Simulation summary

In2AlF5 (P4/mmm, tetragonal) | r2SCAN | unit-cell volume (8 atoms) 144.3 Å³ | volume per atom 18.04 Å³
Pb2SeTe (P4/mmm, tetragonal) | PET-OMAD-S (machine-learned potential) | unit-cell volume (4 atoms) 124.5 Å³
W4CoNi (R-3m, rhombohedral) | EAM (force field) (remark: doubtful: it relaxed to a cell whose proportions differ from the given one's by over 8%) | unit-cell volume (hexagonal axes) 305.2 Å³ | number of atoms in the cell 18
Ba2Cd2Au4ZnAg (C222, orthorhombic) | HSE06 | volume of the conventional unit cell (Z = 2) 504.7 Å³